[DFT-r2SCAN] AgMgRu2Y4 in R-3m, rhombohedral: Y 4d PDOS per atom integrated over occupied states = 2.2, EF-referenced center of mass of the occupied Y 4d partial DOS = -1.83 eV, Ru 4d PDOS per atom integrated over occupied states = 7.6, EF-referenced center of mass of the occupied Ru 4d partial DOS = -1.66 eV, Ag 4d PDOS per atom integrated over occupied states = 9.7, EF-referenced center of mass of the occupied Ag 4d partial DOS = -5.52 eV
[r2SCAN+U+rVV10] CoSb2O3Cl2 in P-1: O 2p PDOS per atom integrated over occupied states = 5.1, oxygen 2p band centre (filled states only, valence band top at zero) = -3.58 eV, Cl 3p PDOS per atom integrated over occupied states = 5.5, chlorine 3p band centre (filled states only, valence band top at zero) = -2.14 eV
[DFT-r2SCAN] Pt6ScU in P4/mmm, tetragonal: U 6d PDOS per atom integrated over occupied states = 3.1, EF-referenced center of mass of the occupied U 6d partial DOS = -4.21 eV, U 5f PDOS per atom integrated over occupied states = 2.8, EF-referenced center of mass of the occupied U 5f partial DOS = -1.51 eV, Sc 3d PDOS per atom integrated over occupied states = 1.8, EF-referenced center of mass of the occupied Sc 3d partial DOS = -3.27 eV
[r2SCAN+rVV10] BaSn2Sb2 in I4/mmm: Ba 5p PDOS per atom integrated over occupied states = 6.0, EF-referenced center of mass of the occupied Ba 5p partial DOS = -14.31 eV, Sn 5s PDOS per atom integrated over occupied states = 1.6, EF-referenced center of mass of the occupied Sn 5s partial DOS = -7.36 eV, Sn 5p PDOS per atom integrated over occupied states = 2.6, EF-referenced center of mass of the occupied Sn 5p partial DOS = -3.56 eV
[DFT-r2SCAN] Sr2TcO3N in Cmcm: Tc 4d PDOS per atom integrated over occupied states = 4.8, technetium 4d band centre (filled states only, valence band top at zero) = -4.27 eV, O 2p PDOS per atom integrated over occupied states = 5.2, oxygen 2p band centre (filled states only, valence band top at zero) = -3.27 eV, N 2p PDOS per atom integrated over occupied states = 4.0, nitrogen 2p band centre (filled states only, valence band top at zero) = -4.55 eV
[DFT-r2SCAN] AlLa3Pt8 in R3m, rhombohedral: La 5d PDOS per atom integrated over occupied states = 2.2, EF-referenced center of mass of the occupied La 5d partial DOS = -3.43 eV, La 4f PDOS per atom integrated over occupied states = 0.2, EF-referenced center of mass of the occupied La 4f partial DOS = -2.57 eV, Pt 5d PDOS per atom integrated over occupied states = 8.9, EF-referenced center of mass of the occupied Pt 5d partial DOS = -3.52 eV
[DFT-r2SCAN] CrFe4Ta in P-3m1, trigonal: Ta 5d PDOS per atom integrated over occupied states = 4.1, EF-referenced center of mass of the occupied Ta 5d partial DOS = -2.62 eV, Cr 3d PDOS per atom integrated over occupied states = 4.9, EF-referenced center of mass of the occupied Cr 3d partial DOS = -2.39 eV, Fe 3d PDOS per atom integrated over occupied states = 6.8, EF-referenced center of mass of the occupied Fe 3d partial DOS = -2.72 eV
[DFT-r2SCAN] SnTa3V8 in P3m1, trigonal: Ta 5d PDOS per atom integrated over occupied states = 4.1, EF-referenced center of mass of the occupied Ta 5d partial DOS = -1.72 eV, V 3d PDOS per atom integrated over occupied states = 4.0, EF-referenced center of mass of the occupied V 3d partial DOS = -1.42 eV, Sn 5s PDOS per atom integrated over occupied states = 1.3, EF-referenced center of mass of the occupied Sn 5s partial DOS = -8.58 eV
[DFT-r2SCAN] Ba2Ni2Sb2N in C2/m: Sb 5p PDOS per atom integrated over occupied states = 4.0, EF-referenced center of mass of the occupied Sb 5p partial DOS = -2.84 eV, N 2p PDOS per atom integrated over occupied states = 4.4, EF-referenced center of mass of the occupied N 2p partial DOS = -4.10 eV
[DFT-r2SCAN] IrLa8Rh2Ru in P2/m, monoclinic: La 5d PDOS per atom integrated over occupied states = 2.0, EF-referenced center of mass of the occupied La 5d partial DOS = -1.94 eV, La 4f PDOS per atom integrated over occupied states = 0.2, EF-referenced center of mass of the occupied La 4f partial DOS = -2.17 eV, Ru 4d PDOS per atom integrated over occupied states = 7.4, EF-referenced center of mass of the occupied Ru 4d partial DOS = -2.15 eV
[DFT-r2SCAN] PbTh7 in Fm-3m, cubic: Pb 6p PDOS per atom integrated over occupied states = 2.6, EF-referenced center of mass of the occupied Pb 6p partial DOS = -2.07 eV
[r2SCAN+rVV10] C14H16Cl2GaNP2S2 in P-1, triclinic: N 2p PDOS per atom integrated over occupied states = 4.3, nitrogen 2p band centre (filled states only, valence band top at zero) = -2.57 eV, H 1s PDOS per atom integrated over occupied states = 0.7, hydrogen 1s band centre (filled states only, valence band top at zero) = -4.82 eV, Ga 4s PDOS per atom integrated over occupied states = 0.9, gallium 4s band centre (filled states only, valence band top at zero) = -7.54 eV
[r2SCAN+rVV10] Ag2La5N2 in Ima2, orthorhombic: N 2p PDOS per atom integrated over occupied states = 3.9, EF-referenced center of mass of the occupied N 2p partial DOS = -2.89 eV
[DFT-r2SCAN] AlLa2Li3Sn4 in P-4m2, tetragonal: La 5d PDOS per atom integrated over occupied states = 2.1, EF-referenced center of mass of the occupied La 5d partial DOS = -2.08 eV, La 4f PDOS per atom integrated over occupied states = 0.2, EF-referenced center of mass of the occupied La 4f partial DOS = -1.30 eV, Al 3p PDOS per atom integrated over occupied states = 2.1, EF-referenced center of mass of the occupied Al 3p partial DOS = -3.56 eV
[DFT-r2SCAN] CoIr3Na4S8 in R-3m, rhombohedral: Co 3d PDOS per atom integrated over occupied states = 7.6, cobalt 3d band centre (filled states only, valence band top at zero) = -1.70 eV, Ir 5d PDOS per atom integrated over occupied states = 7.6, iridium 5d band centre (filled states only, valence band top at zero) = -2.66 eV, S 3p PDOS per atom integrated over occupied states = 4.7, sulfur 3p band centre (filled states only, valence band top at zero) = -3.81 eV
[r2SCAN+rVV10] BaI8Rb3Tl3 in R-3m, rhombohedral: Rb 4p PDOS per atom integrated over occupied states = 6.0, rubidium 4p band centre (filled states only, valence band top at zero) = -9.92 eV, Tl 6s PDOS per atom integrated over occupied states = 2.0, thallium 6s band centre (filled states only, valence band top at zero) = -3.62 eV, Tl 6p PDOS per atom integrated over occupied states = 0.9, Ba 5p PDOS per atom integrated over occupied states = 6.0
[r2SCAN+U] double perovskite La2MnNiO6 in P2_1/c, monoclinic: Mn 3d PDOS per atom integrated over occupied states = 4.8, manganese 3d band centre (filled states only, valence band top at zero) = -4.07 eV, O 2p PDOS per atom integrated over occupied states = 4.9, oxygen 2p band centre (filled states only, valence band top at zero) = -2.68 eV
[r2SCAN+rVV10] Cl4CuK2Tl in Cmcm, orthorhombic: K 3p PDOS per atom integrated over occupied states = 6.0, potassium 3p band centre (filled states only, valence band top at zero) = -13.08 eV, Tl 6s PDOS per atom integrated over occupied states = 1.9, thallium 6s band centre (filled states only, valence band top at zero) = -4.74 eV, Tl 6p PDOS per atom integrated over occupied states = 0.7, Cu 3d PDOS per atom integrated over occupied states = 9.9
[r2SCAN+rVV10] Ba2Te3 in P-1: Ba 5p PDOS per atom integrated over occupied states = 6.0, barium 5p band centre (filled states only, valence band top at zero) = -13.22 eV, Te 5s PDOS per atom integrated over occupied states = 1.9, tellurium 5s band centre (filled states only, valence band top at zero) = -10.17 eV, Te 5p PDOS per atom integrated over occupied states = 5.0, tellurium 5p band centre (filled states only, valence band top at zero) = -1.76 eV
[r2SCAN+rVV10] C15H15ClO6 in P2_1, monoclinic: Cl 3p PDOS per atom integrated over occupied states = 5.1, chlorine 3p band centre (filled states only, valence band top at zero) = -2.78 eV
[r2SCAN+rVV10] Sr2AlSbSe5 in Cmc21: Al 3p PDOS per atom integrated over occupied states = 1.7, Sb 5s PDOS per atom integrated over occupied states = 1.9, antimony 5s band centre (filled states only, valence band top at zero) = -8.12 eV, Sb 5p PDOS per atom integrated over occupied states = 2.4, Se 4p PDOS per atom integrated over occupied states = 4.9, selenium 4p band centre (filled states only, valence band top at zero) = -2.39 eV
[DFT-r2SCAN] LaMg9Al3 in C2/m: La 5d PDOS per atom integrated over occupied states = 3.0, EF-referenced center of mass of the occupied La 5d partial DOS = -1.58 eV, La 4f PDOS per atom integrated over occupied states = 0.1, EF-referenced center of mass of the occupied La 4f partial DOS = -1.02 eV, Al 3p PDOS per atom integrated over occupied states = 3.3, EF-referenced center of mass of the occupied Al 3p partial DOS = -2.82 eV
[DFT-r2SCAN] Ca5MgZn6 in Immm: Zn 3d PDOS per atom integrated over occupied states = 10, EF-referenced center of mass of the occupied Zn 3d partial DOS = -7.21 eV
[DFT-r2SCAN] BaC2O2N2 in R-3c: Ba 5p PDOS per atom integrated over occupied states = 6.0, barium 5p band centre (filled states only, valence band top at zero) = -10.31 eV, C 2p PDOS per atom integrated over occupied states = 1.8, carbon 2p band centre (filled states only, valence band top at zero) = -5.71 eV, O 2p PDOS per atom integrated over occupied states = 4.9, oxygen 2p band centre (filled states only, valence band top at zero) = -2.54 eV
[r2SCAN+rVV10] Cd2SeTe in I-42d, tetragonal: Cd 4d PDOS per atom integrated over occupied states = 10, cadmium 4d band centre (filled states only, valence band top at zero) = -8.13 eV, Te 5s PDOS per atom integrated over occupied states = 1.9, tellurium 5s band centre (filled states only, valence band top at zero) = -10.63 eV, Te 5p PDOS per atom integrated over occupied states = 5.1, tellurium 5p band centre (filled states only, valence band top at zero) = -1.80 eV
[DFT-r2SCAN] Ca3Cu6Sn5 in Immm, orthorhombic: Cu 3d PDOS per atom integrated over occupied states = 9.8, EF-referenced center of mass of the occupied Cu 3d partial DOS = -3.23 eV, Sn 5s PDOS per atom integrated over occupied states = 1.6, EF-referenced center of mass of the occupied Sn 5s partial DOS = -7.55 eV, Sn 5p PDOS per atom integrated over occupied states = 3.4, EF-referenced center of mass of the occupied Sn 5p partial DOS = -2.81 eV
[DFT-r2SCAN] AgAs2La2O2Pd in P-4m2, tetragonal: Ag 4d PDOS per atom integrated over occupied states = 9.7, EF-referenced center of mass of the occupied Ag 4d partial DOS = -5.27 eV, As 4s PDOS per atom integrated over occupied states = 1.7, EF-referenced center of mass of the occupied As 4s partial DOS = -11.23 eV, As 4p PDOS per atom integrated over occupied states = 3.8, EF-referenced center of mass of the occupied As 4p partial DOS = -3.03 eV
[DFT-r2SCAN] SrIr2Al2 in I4/mmm: Ir 5d PDOS per atom integrated over occupied states = 8.4, EF-referenced center of mass of the occupied Ir 5d partial DOS = -2.83 eV, Al 3p PDOS per atom integrated over occupied states = 2.1, EF-referenced center of mass of the occupied Al 3p partial DOS = -3.80 eV
[DFT-r2SCAN] NiPd6Ti in P4/mmm, tetragonal: Ti 3d PDOS per atom integrated over occupied states = 2.6, EF-referenced center of mass of the occupied Ti 3d partial DOS = -2.57 eV, Ni 3d PDOS per atom integrated over occupied states = 8.6, EF-referenced center of mass of the occupied Ni 3d partial DOS = -2.47 eV, Pd 4d PDOS per atom integrated over occupied states = 9.3, EF-referenced center of mass of the occupied Pd 4d partial DOS = -2.95 eV
[DFT-r2SCAN] CaInGe in C2/m: In 5s PDOS per atom integrated over occupied states = 1.2, EF-referenced center of mass of the occupied In 5s partial DOS = -5.89 eV, In 5p PDOS per atom integrated over occupied states = 2.2, EF-referenced center of mass of the occupied In 5p partial DOS = -3.68 eV, Ge 4s PDOS per atom integrated over occupied states = 1.5, EF-referenced center of mass of the occupied Ge 4s partial DOS = -8.46 eV
[DFT-r2SCAN] ScCoSi2 in Cmcm: Sc 3d PDOS per atom integrated over occupied states = 2.1, EF-referenced center of mass of the occupied Sc 3d partial DOS = -2.99 eV, Co 3d PDOS per atom integrated over occupied states = 8.1, EF-referenced center of mass of the occupied Co 3d partial DOS = -2.53 eV, Si 3p PDOS per atom integrated over occupied states = 3.0, EF-referenced center of mass of the occupied Si 3p partial DOS = -4.64 eV
[r2SCAN+rVV10] Li2ScPaTe4 in P2/m: Sc 3d PDOS per atom integrated over occupied states = 1.7, EF-referenced center of mass of the occupied Sc 3d partial DOS = -2.85 eV, Pa 6d PDOS per atom integrated over occupied states = 2.7, Pa 5f PDOS per atom integrated over occupied states = 1.9, EF-referenced center of mass of the occupied Pa 5f partial DOS = -0.98 eV, Te 5s PDOS per atom integrated over occupied states = 1.7